Calculated properties

Formula & Space group & Theory & Constant-volume heat capacity at 50 K [J/(mol K)] & Constant-volume heat capacity at 100 K [J/(mol K)] & Constant-volume heat capacity at 200 K [J/(mol K)] & Constant-volume heat capacity at 298 K [J/(mol K)] & Constant-volume heat capacity at 600 K [J/(mol K)] & Constant-volume heat capacity at 1000 K [J/(mol K)] \\
\hline
Ag2AlF5 & Immm & r2SCAN & 48.0 & 91.2 & 144.0 & 168.0 & 190.4 & 196.0 \\
NaLaCoWO6 & P21 & r2SCAN+U & 37 & 95 & 165 & 199 & 233 & 243 \\
trigonal NbSnTiO6 & P-31c, No. 163 & r2SCAN+U & 18.9 & 61.2 & 135.0 & 173.7 & 209.7 & 218.7 \\
PbFCl-type CaHCl & P4/nmm & r2SCAN & 12.0 & 31.5 & 45.3 & 52.8 & 65.7 & 71.1 \\